Calculated properties

## KGaS₂ (C2/c)
r2SCAN results
electron effective mass along a direction 2° from the reciprocal axis c*: 0.53 m_0
electron mass transverse to that direction: 0.29 m_0

## DyTiGe (P4/nmm), dilute Ni solute
r2SCAN results
remark: it replaces Ge
enthalpy of solution at saturation: 0.71 eV
volume change: -3.3 Å³ per solute atom

## Cu₆Ag (Immm)
r2SCAN results
Cu 3d projected DOS at the Fermi level (states/eV per Cu atom): 0.10
Ag 4d projected DOS at the Fermi level (states/eV per Ag atom): 0.049

## Hf2Ti2SnS10 (C2/m), sheet, 1 layer
r²SCAN+D3(BJ) results
calculated electronic band gap: 0.9 eV

## Y8As3PSe4 (R-3m)
r2SCAN results
unscreened intraband plasma energy: 4.45 eV
smallest eigenvalue of the unscreened plasma frequency tensor: 4.01 eV
energy of the lowest-lying plasmon: 1.73 eV
width of the transparency window above the plasmon: 0.40 eV
solar absorptance of an opaque sample: 54 %
fraction of daylight transmitted by a 10-nm-thick film: 77 %

## Ti2NbMo3 (Imma)
r2SCAN results
reflectance at 450 nm: 55 %
reflectance at 550 nm: 53 %
reflectance at 633 nm: 55 %
reflectance at 650 nm: 55 %

## HfZrTiTe₃S₃ (P1)
PET-OMat-S (machine-learned potential) results
remark: doubtful: it includes the strain energy of another functional's geometry
mixing energy relative to HfZrTiS₆ and HfZrTiTe₆ in the P312 structure: -0.258 meV per atom

## Cs₃Mg₃VW₃O₁₆ (R3c)
r²SCAN+U results
G: 14 GPa
elastic modulus: 35 GPa